Formula  Symmetry  System  expt.  Method  Remark  Result
GeKNO  Pca21, #29  at 600 K  -  r²SCAN  -  a-axis lattice thermal conductivity of a single 100 nm grain 1.8 W/m·K; κL along b in a single 100 nm grain 0.92 W/m·K; κL along c in a single 100 nm grain 2.6 W/m·K
KMnS2  Pnma, #62  -  -  r2SCANh  -  maximum atomic magnetic moment μ_max 3.70 μB; magnetization 0.00 T; energy gain of the FM state over the most stable alternative spin configuration -68 meV per magnetic atom
Al3Co2Ni  P4/mmm, #123  -  -  r²SCAN  -  interband ε2 at 0.5 eV 61; interband ε2 at 0.75 eV 26; interband ε2 at 1 eV 20; interband ε2 at 1.25 eV 15; interband ε2 at 1.5 eV 13; interband ε2 at 2 eV 13
SrGaO(BO3)  Pccn  -  -  r²SCAN  -  E_form -2.7 eV per atom
AlVO4  I-4  -  -  r²SCAN  -  frequency ω of the strongest infrared-active mode 906 cm-1; absolute infrared intensity of the most intense band 3671 km/mol; total integrated IR intensity 6675 km/mol; wavenumber of the highest-lying longitudinal polar phonon 1075 cm-1
SbP3O9  C2221  121Sb Mössbauer spectrum  -  r²SCAN  -  Sb isomer shift relative to InSb -10.50 mm/s; e²qQ for Sb 9.86 mm/s; electric field gradient (EFG) Vzz at antimony nuclei -22.5 ×10²¹ V/m²; ηQ(Sb) 0.17
F4MgMn  P21/c, #14  -  F4MgMn (phase not stated): refractive index 1.452 (at 589 nm, greatest principal value)  r2SCAN+U shifted to the HSE06 gap  -  refractive index for 589 nm light polarised at an angle of 27° to the a-axis 1.44; nb(589 nm) 1.44; principal index of refraction at λ = 589 nm with vibration direction 49° from c 1.46
GeHfPt (10-10) surface  P-62m, #189  5.8 Å film  -  HISS  -  WF 4.0 eV
Lu2FeGa8  P4/mmm  -  -  r²SCAN  -  shear modulus 51.7 GPa; Young modulus 128 GPa; Poisson's ratio (μ) 0.24; volumetric mass density 8.46 g/cm3; bulk modulus 82.6 GPa; universal elastic anisotropy index 0.12
BaO8TeV2  P21/c, #14  point defect Sb_Te, in the growth that favours it most  -  r2SCAN with HSE06 band edges  further charges may be stable  ΔHf (EF = E_VBM + Eg/2) 0.67 eV
GeMnNO  P4/nmm, #129  -  -  r2SCAN+rVV10  -  Mn 3d contribution to N(EF) in states per eV per Mn atom 0.027; Ge 4s contribution to N(EF) in states per eV per Ge atom 0.00; Ge 4p contribution to N(EF) in states per eV per Ge atom 0.00; O 2p contribution to N(EF) in states per eV per O atom 0.00; N 2p contribution to N(EF) in states per eV per N atom 0.016
Cd7HgS7Se  R3m, #160  neutral point defect Cu_i, 48-atom cell  -  r²SCAN  -  greatest distance moved by any host atom 0.231 angstrom
Ti3TaSe8  R-3m  -  -  r2SCAN+rVV10  -  electric field gradient (EFG) Vzz at titanium nuclei -2.79 ×10²¹ V/m²; ηQ(Ti) 0.35; Ti quadrupolar coupling constant CQ (absolute value) 16.7 MHz; position of the highest-frequency peak in the titanium NQR spectrum 3.53 MHz; electric field gradient (EFG) Vzz at tantalum nuclei -13.5 ×10²¹ V/m²; ηQ(Ta) 0.00
FSeTe  P-1, #2  -  -  rVV10  without LO-TO splitting  highest Γ-point phonon frequency 239 cm-1
Ba5CaMg4  P4/mmm, #123  -  -  r²SCAN  -  unscreened Drude ħω_p 2.92 eV; minimum principal-axis bare plasma energy ħω_p,min 2.17 eV; lowest plasmon frequency 7.70 eV; quasi-static Q_LSPR (−ε1/ε2) at 633 nm 0.19; solar absorptance of an opaque sample 41 %; VLT (10 nm film) 40 %
CLi2N2  I4/mmm, #139  -  density 1.51 g/cm³ (tetragonal)  r²SCAN  -  E_hull 0.0 meV per atom; cohesive energy of the solid 4.83 eV per atom; volumetric mass density 1.54 g/cm3
I3Ni  R-3, #148  2D sheet, 1 layer  -  rVV10  -  net magnetization 0.3 μB per atom
AsC2GeV4 (0001) surface  P-6m2, #187  terminated by half a layer of As, with V beneath  -  r²SCAN  -  specific surface energy 1.4 J/m²
Cs2GaH5  I4mm, #107  -  -  HSE  -  calculated minimum vertical gap between the valence and conduction bands 2.74 eV; calculated Eg (with SOC) 2.74 eV
CSc5Se5  C2/m, #12  -  -  r²SCAN  -  unscreened Drude ħω_p 2.63 eV; minimum principal-axis bare plasma energy ħω_p,min 2.34 eV; lowest plasmon frequency 1.01 eV; width of the transparency window above the plasmon 0.65 eV; solar absorptance of an opaque sample 69 %; VLT (10 nm film) 52 %
Al2MnO4 spinel  -  -  ordered moment 3.58 μB (spinel, for Mn, 4.2 K, tetrahedral site, inversion 0.042, not corrected for inversion, neutron diffraction)  HSE  -  largest unsigned sphere-projected magnetic moment among manganese sites 4.02 μB
alpha-GeS  -  +3.6% shear strain between [010] and [001]  -  rev-vdW-DF2  doubtful  k (589 nm) 1.059
F6LiNa2Ti  P21/c, #14  -  -  r2SCAN+U  -  E_hull 4 meV per atom; volumetric mass density 3.14 g/cm3
Cr3P  I-4  u: 4.5, j: 0.35, double counting: fixed, bands: r2scan, kelvin: 600  -  r2SCAN+DMFT at 600 K with U = 4.5 eV, J = 0.35 eV and a fixed double counting  -  magnetic-ion contribution to the states at the poorer edge of the DMFT gap (0 if there is no gap or a wide band sets it) 0.00 %
Fe3MnTe4  Cm, #8  -  -  r²SCAN  -  bulk elastic modulus 27 GPa
CaO4Zn3  Amm2, #38  -  -  r²SCAN  -  hole effective mass along a 1.7 m0; hole effective mass along the c axis 2.2 m0; hole effective mass along the b axis 3.5 m0
IrSnSr  P4/nmm, #129  -  -  HSE  -  minimum optical phonon frequency ω_min at the Γ point (imaginary modes negative) 84.07 cm-1
V2Mo  Fmmm  -  -  GGA-PBEsol  -  near-Fermi-level density of states (DOS, window half-width ≈ 0.2 eV) 1.109 states/eV per atom; avg. Fermi velocity vF 4.474 10⁵ m/s; shear modulus (VRH average) 73.81 GPa; modulus of elasticity (Hill average) 199.6 GPa; direction-averaged Drude plasma frequency 7.501 eV; ρ × λ (directional average) 4.944 10⁻¹⁶ Ω m²
HfIrZn11  C2/m, #12  -  -  r²SCAN  -  N(EF) 0.27 per eV per atom
Ga8Ni3Rh2  Cmmm, #65  -  -  r²SCAN  -  Ni 3d contribution to N(EF) in states per eV per Ni atom 0.51; Rh 4d contribution to N(EF) in states per eV per Rh atom 0.52; Ga 4s contribution to N(EF) in states per eV per Ga atom 0.055; Ga 4p contribution to N(EF) in states per eV per Ga atom 0.29
layered perovskite La2O7Ti2  P21, #4  point defect Ti_La, site 2a at 0.35 0.54 0.89  -  DD-RSH-CAM  further charges may be stable  donor level (+/0) above Ev 3.73 eV; donor level (+/0) below Ec 2.01 eV
Ag8F6O  R-3, #148  -  -  r²SCAN  -  bulk elastic modulus 78 GPa